We ran HSE06 + spin-orbit coupling on the In0.875Al0.125As0.125P0.875–In0.5625Al0.0625Ga0.375As0.5625P0.4375 heterointerface, coherently strained to (001)-oriented InP and found that its ΔE_c (In0.5625Al0.0625Ga0.375As0.5625P0.4375 relative to In0.875Al0.125As0.125P0.875) is -0.164 eV, its ΔE_v (In0.875Al0.125As0.125P0.875 relative to In0.5625Al0.0625Ga0.375As0.5625P0.4375) is -0.260 eV, its computed band gap E_g of In0.875Al0.125As0.125P0.875 is 1.460 eV and its computed band gap E_g of In0.5625Al0.0625Ga0.375As0.5625P0.4375 is 1.036 eV.
When the PbHfO3–KNb0.5Ta0.5O3 heterointerface, coherently strained to (001)-oriented KNb0.5Ta0.5O3 is calculated with a dielectric-dependent hybrid + spin-orbit coupling (remark: this method failed a lab check: barrier for electrons), the ΔE_c (KNb0.5Ta0.5O3 relative to PbHfO3) is -0.577 eV.
We ran HSE06 + spin-orbit coupling on the In0.1875Ga0.8125As0.3125P0.3125Sb0.375–InP heterointerface, coherently strained to (001)-oriented InP and found that its ΔE_c (InP relative to In0.1875Ga0.8125As0.3125P0.3125Sb0.375) is -0.117 eV, its ΔE_v (In0.1875Ga0.8125As0.3125P0.3125Sb0.375 relative to InP) is 0.672 eV, its computed band gap E_g of In0.1875Ga0.8125As0.3125P0.3125Sb0.375 is 0.829 eV and its computed band gap E_g of InP is 1.384 eV.
We ran HSE06 + spin-orbit coupling on In0.1875Al0.8125As0.625Sb0.375/In0.5Ga0.5As on InP(001) and found that its ΔE_c (In0.5Ga0.5As relative to In0.1875Al0.8125As0.625Sb0.375) is -0.941 eV, its ΔE_v (In0.1875Al0.8125As0.625Sb0.375 relative to In0.5Ga0.5As) is 0.007 eV, its computed band gap E_g of In0.1875Al0.8125As0.625Sb0.375 is 1.586 eV and its computed band gap E_g of In0.5Ga0.5As is 0.652 eV.
When the InP–AlSb0.1875As0.8125 heterointerface, coherently strained to (001)-oriented InP is calculated with HSE06 + spin-orbit coupling, the ΔE_c (AlSb0.1875As0.8125 relative to InP) is 0.367 eV, the ΔE_v (InP relative to AlSb0.1875As0.8125) is -0.260 eV, the computed band gap E_g of InP is 1.384 eV and the computed band gap E_g of AlSb0.1875As0.8125 is 1.491 eV.
We ran HSE06 + spin-orbit coupling on the GaAs–In0.3125Ga0.6875As0.8125P0.1875 heterointerface, coherently strained to (001)-oriented GaAs and found that its ΔE_c (In0.3125Ga0.6875As0.8125P0.1875 relative to GaAs) is -0.175 eV, its ΔE_v (GaAs relative to In0.3125Ga0.6875As0.8125P0.1875) is -0.038 eV, its computed band gap E_g of GaAs is 1.304 eV and its computed band gap E_g of In0.3125Ga0.6875As0.8125P0.1875 is 1.092 eV.
When the InAs–Ga0.8125In0.1875Sb heterointerface, coherently strained to (001)-oriented InAs is calculated with HSE06 + spin-orbit coupling, the ΔE_c (Ga0.8125In0.1875Sb relative to InAs) is 0.811 eV, the ΔE_v (InAs relative to Ga0.8125In0.1875Sb) is -0.672 eV, the computed band gap E_g of InAs is 0.300 eV and the computed band gap E_g of Ga0.8125In0.1875Sb is 0.439 eV.
We ran HSE06 + spin-orbit coupling on In0.5Ga0.5As0.1875P0.8125/InAs0.25P0.75 on InP(110) and found that its ΔE_c (InAs0.25P0.75 relative to In0.5Ga0.5As0.1875P0.8125) is -0.009 eV, its ΔE_v (In0.5Ga0.5As0.1875P0.8125 relative to InAs0.25P0.75) is 0.033 eV, its computed band gap E_g of In0.5Ga0.5As0.1875P0.8125 is 1.090 eV and its computed band gap E_g of InAs0.25P0.75 is 1.114 eV.
When the In0.125Al0.25Ga0.625N–Al0.75In0.25N heterointerface, coherently strained to (10−10)-oriented GaN is calculated with HSE06 + spin-orbit coupling, the ΔE_c (Al0.75In0.25N relative to In0.125Al0.25Ga0.625N) is 0.175 eV and the computed band gap E_g of In0.125Al0.25Ga0.625N is 3.23 eV.
We ran HSE06 + spin-orbit coupling on the GaAs–AlSb0.375P0.625 heterointerface, coherently strained to (001)-oriented GaAs and found that its ΔE_c (AlSb0.375P0.625 relative to GaAs) is -0.044 eV, its ΔE_v (GaAs relative to AlSb0.375P0.625) is 0.037 eV, its computed band gap E_g of GaAs is 1.304 eV and its computed band gap E_g of AlSb0.375P0.625 is 1.298 eV.
When the In0.0625Al0.875Ga0.0625N–Ga0.3125Al0.6875N heterointerface, coherently strained to (0001)-oriented AlN is calculated with HSE06 + spin-orbit coupling, the ΔE_c (Ga0.3125Al0.6875N relative to In0.0625Al0.875Ga0.0625N) is 0.00617 eV, the computed band gap E_g of In0.0625Al0.875Ga0.0625N is 4.84 eV and the computed band gap E_g of Ga0.3125Al0.6875N is 4.80 eV.
When the CaTi0.75Sn0.25O3–Sr0.5Pb0.5Hf0.25Ti0.75O3 heterointerface, coherently strained to (001)-oriented CaTi0.75Sn0.25O3 is calculated with a dielectric-dependent hybrid + spin-orbit coupling (remark: this method failed a lab check: barrier for electrons), the ΔE_c (Sr0.5Pb0.5Hf0.25Ti0.75O3 relative to CaTi0.75Sn0.25O3) is -0.215 eV.
When the Ga0.6875Al0.3125Sb–AlSb heterointerface, coherently strained to (001)-oriented GaSb is calculated with HSE06 + spin-orbit coupling, the ΔE_c (AlSb relative to Ga0.6875Al0.3125Sb) is 0.163 eV, the ΔE_v (Ga0.6875Al0.3125Sb relative to AlSb) is 0.309 eV, the computed band gap E_g of Ga0.6875Al0.3125Sb is 0.984 eV and the computed band gap E_g of AlSb is 1.456 eV.
When the AlAs–GaP0.3125As0.6875 heterointerface, coherently strained to (001)-oriented GaAs is calculated with HSE06 + spin-orbit coupling, the ΔE_c (GaP0.3125As0.6875 relative to AlAs) is 0.081 eV, the ΔE_v (AlAs relative to GaP0.3125As0.6875) is -0.503 eV, the computed band gap E_g of AlAs is 1.971 eV and the computed band gap E_g of GaP0.3125As0.6875 is 1.550 eV.
When the Hg0.3125Mg0.6875Se0.8125Te0.1875–Al0.75In0.25Sb heterointerface, coherently strained to (110)-oriented GaSb is calculated with HSE06 + spin-orbit coupling (remark: this method failed a lab check: barrier for electrons), the ΔE_c (Al0.75In0.25Sb relative to Hg0.3125Mg0.6875Se0.8125Te0.1875) is 0.751 eV.
When the Al0.8125In0.1875Sb–InSb0.25As0.75 heterointerface, coherently strained to (001)-oriented InP0.4375Sb0.5625 is calculated with HSE06 + spin-orbit coupling (remark: a layer has next to no gap), the ΔE_c (InSb0.25As0.75 relative to Al0.8125In0.1875Sb) is -1.457 eV, the ΔE_v (Al0.8125In0.1875Sb relative to InSb0.25As0.75) is -0.010 eV, the computed band gap E_g of Al0.8125In0.1875Sb is 1.459 eV and the computed band gap E_g of InSb0.25As0.75 is -0.009 eV.
We ran HSE06 + spin-orbit coupling on the Al0.8125In0.1875As–Al0.5625In0.4375As heterointerface, coherently strained to (001)-oriented GaAs0.6875Sb0.3125 and found that its ΔE_c (Al0.5625In0.4375As relative to Al0.8125In0.1875As) is -0.131 eV, its ΔE_v (Al0.8125In0.1875As relative to Al0.5625In0.4375As) is -0.150 eV, its computed band gap E_g of Al0.8125In0.1875As is 1.897 eV and its computed band gap E_g of Al0.5625In0.4375As is 1.616 eV.
When the Ga0.6875In0.3125P–GaP0.4375As0.5625 heterointerface, coherently strained to (001)-oriented GaAs is calculated with HSE06 + spin-orbit coupling, the ΔE_c (GaP0.4375As0.5625 relative to Ga0.6875In0.3125P) is -0.020 eV, the ΔE_v (Ga0.6875In0.3125P relative to GaP0.4375As0.5625) is -0.268 eV, the computed band gap E_g of Ga0.6875In0.3125P is 1.960 eV and the computed band gap E_g of GaP0.4375As0.5625 is 1.672 eV.
When the ZnSe–Mg0.8125Hg0.1875S heterointerface, coherently strained to (001)-oriented ZnSe is calculated with HSE06 + spin-orbit coupling, the ΔE_c (Mg0.8125Hg0.1875S relative to ZnSe) is -0.230 eV, the ΔE_v (ZnSe relative to Mg0.8125Hg0.1875S) is 1.100 eV, the computed band gap E_g of ZnSe is 2.323 eV and the computed band gap E_g of Mg0.8125Hg0.1875S is 3.194 eV.
When the Ga0.5In0.5P–In0.3125Al0.125Ga0.5625As heterointerface, coherently strained to (001)-oriented GaAs is calculated with HSE06 + spin-orbit coupling, the ΔE_c (In0.3125Al0.125Ga0.5625As relative to Ga0.5In0.5P) is -0.317 eV, the ΔE_v (Ga0.5In0.5P relative to In0.3125Al0.125Ga0.5625As) is -0.533 eV, the computed band gap E_g of Ga0.5In0.5P is 1.94 eV and the computed band gap E_g of In0.3125Al0.125Ga0.5625As is 1.09 eV.
We ran a dielectric-dependent hybrid + spin-orbit coupling on β-Al0.75Ga1.25O3/β-Al1.25Ga0.75O3 on β-Al0.75Ga1.25O3(010) and found that its ΔE_c (β-Al1.25Ga0.75O3 relative to β-Al0.75Ga1.25O3) is 0.543 eV, its computed band gap E_g of β-Al0.75Ga1.25O3 is 5.97 eV and its computed band gap E_g of β-Al1.25Ga0.75O3 is 6.59 eV.
We ran a dielectric-dependent hybrid + spin-orbit coupling on β-Al0.25Ga1.75O3/β-Ga2O3 on β-Al0.25Ga1.75O3(001) and found that its ΔE_c (β-Ga2O3 relative to β-Al0.25Ga1.75O3) is -0.181 eV, its computed band gap E_g of β-Al0.25Ga1.75O3 is 5.297 eV and its computed band gap E_g of β-Ga2O3 is 5.102 eV.
We ran HSE06 + spin-orbit coupling on the ZnTe0.375Se0.625–InP heterointerface, coherently strained to (110)-oriented InP (remark: this method failed a lab check: barrier for electrons) and found that its ΔE_c (InP relative to ZnTe0.375Se0.625) is -0.399 eV.
When the Cd0.8125Hg0.1875S–Mg0.5625Cd0.4375S heterointerface, coherently strained to (001)-oriented Cd0.8125Hg0.1875S is calculated with HSE06 + spin-orbit coupling, the ΔE_c (Mg0.5625Cd0.4375S relative to Cd0.8125Hg0.1875S) is 0.945 eV, the ΔE_v (Cd0.8125Hg0.1875S relative to Mg0.5625Cd0.4375S) is 0.470 eV, the computed band gap E_g of Cd0.8125Hg0.1875S is 1.737 eV and the computed band gap E_g of Mg0.5625Cd0.4375S is 3.151 eV.